With rev-vdW-DF2, we obtain for Ge2Te3Br4 (P-3m1) a theoretical density of 4.98 g/cm³ and an energy relative to competing phases of 40 meV atom⁻¹.